{"compound": "RaBa", "space_group": "Pm-3m", "method": "anisotropic Eliashberg theory in r2SCAN", "r2SCAN superconducting critical temperature from the anisotropic Eliashberg equations [K]": 0.0}